1. tetragonal Ag2InLa3 (P4/mmm): r2SCAN CIELAB lightness L* 79, CIELAB a* (+ red, − green) -3, b* 4, chroma (C*_ab) 5
2. monoclinic Br6CdGe2 (C2/m): r²SCAN+rVV10+SOC CBM effective mass 0.50 m_0